Calculations on VWCu2 in Cmmm with TPSS yield a volume of the conventional unit cell of 104.2 Å³ and a number of formula units Z of 2. Calculations on AlInCu2S2Te2 in P1, #1 with PET-MAD-S 1.6 (machine-learned potential) yield a volume of the conventional unit cell of 190.9 Å³ and a number of atoms in the cell of 8. Calculations on RbAuH3 in I4/mmm with optPBE-vdW yield a volume of the conventional unit cell of 335.4 Å³ and a number of atoms in the cell of 20. Calculations on orthorhombic antiperovskite Ba3SiO with r²SCAN+rVV10 yield a volume of the conventional unit cell (20 atoms) of 607.4 Å³. Calculations on V2MnBaLi2O8 in P-3, #147 with r²SCAN+U yield a volume of the conventional unit cell of 174.6 Å³ and a number of atoms in the cell of 14. With DFT (LDA), we obtain for beta-SnS in Cmcm a volume of the conventional unit cell of 181.2 Å³ and a number of atoms in the cell of 8. Calculations on Mg4ScCa in F-43m, #216 with DFT-r2SCAN yield a volume of the conventional unit cell (Z = 4) of 613.9 Å³. Calculations on In3AlP2AsSb in Cm, #8 with PET-OMAD-S (machine-learned potential) yield a volume of the conventional unit cell of 858.7 Å³ and a number of formula units Z of 4. With DFT-r2SCAN, we obtain for LiFeH2 in R-3m a volume of the conventional unit cell (hexagonal axes, Z = 3) of 91.32 Å³. Calculations on LiNbN2 in Pnma with DFT-r2SCAN yield a volume of the conventional unit cell of 188.8 Å³ and a number of atoms in the cell of 16. Calculations on In2Mg6Ac in P4/mmm, #123 with DFT-r2SCAN yield a volume of the conventional unit cell of 230.9 Å³ and a number of formula units Z of 1. With DFT (LDA), we obtain for CO2 in Pa-3 a volume of the conventional unit cell (12 atoms) of 146.3 Å³ and a volume per atom of 12.19 Å³. With DFT (LDA), we obtain for HgPb5Se5Te in P3m1, #156 a volume of the conventional unit cell of 398.6 Å³ and a number of atoms in the cell of 12. With r²SCAN+rVV10, we obtain for Cu2CdSiS4 in Pmn21 a volume of the conventional unit cell of 301.6 Å³, a number of formula units Z of 2 and a volume per atom of 18.85 Å³. Calculations on MnRbAs in P4/nmm, #129 with DFT-PBE yield a volume of the conventional unit cell (Z = 2) of 201.6 Å³ and a volume per atom of 33.60 Å³. With DFT-PBEsol, we obtain for 15R-SiC in R3m a volume of the conventional unit cell (hexagonal axes, Z = 15) of 316.9 Å³.